DFT results

Q: What does HSE give for CeCsF6Rb2 [P21/c]?
A: The theoretical least direct gap is 3.58 eV.

Q: What does r2SCAN+rVV10 shifted to the HSE06 gap give for Cs2Hg2GeBr4 [I4/mmm]?
A: The refractive index at 589 nm (across c) is 2.57 and the refractive index at 589 nm (along c) is 1.26.

Q: What does r²SCAN give for VZn8Zr3 [R3m]?
A: The mean Bader basin volume (Zr) is 16.3 Å³, the mean Bader basin volume (V) is 14.9 Å³ and the mean Bader basin volume (Zn) is 15.9 Å³.

Task: estimate the r2SCAN+rVV10 result for a-Hf0.77Zr0.13Lu0.05Si0.05O1.975 (remark: a learned potential made the glass).
Answer: density 8.544 g/cm³, Young's modulus 138.339 GPa, mean coordination of the cations 6.302, mean bond length 2.102 Å and formation energy -3.668 eV/atom

Q: What does r²SCAN give for Au2MgPd5 [I4/mmm]?
A: The mean interband ε2 from 800 to 2500 nm is 32.

Q: What does r²SCAN give for Ag15InMg4 [P4/mmm]?
A: The formation energy is -0.11 eV per atom.

Q: What does r2SCAN+U give for BiMnO6Pa [P312]?
A: The electrons per atom (filled shells, Bi 6s) is 1.8, the band centre from the valence band top (filled shells, Bi 6s) is -8.16 eV, the electrons per atom (filled shells, Bi 6p) is 1.2, the band centre from the valence band top (filled shells, Bi 6p) is -4.74 eV, the electrons per atom (filled shells, Mn 3d) is 4.8 and the band centre from the valence band top (filled shells, Mn 3d) is -4.92 eV.

Q: What does r²SCAN give for CsMo3S3 [P63/m]?
A: The reflectance (450 nm) is 42 %, the reflectance (550 nm) is 34 %, the reflectance (633 nm) is 32 % and the reflectance (650 nm) is 32 %.